First-principles data

1. TcMo7 [P4/mmm]: anisotropic Eliashberg theory in PBEsol superconducting temperature by anisotropic Eliashberg theory 10.0 K